Computed values

Ta5Hf3C8 [#166]; DFT-PBEsol; volume of the conventional unit cell (hexagonal axes) 545.8 Å³; number of atoms in the cell 48